DFT results

r2SCAN+rVV10 predicts that KPt3Ga4 [P4/mmm] has a net moment per formula unit of 0.00 μB. r2SCAN meta-GGA predicts that AgCu₂SiS₄ [I-42m] has a net moment per formula unit of 0.7 μB.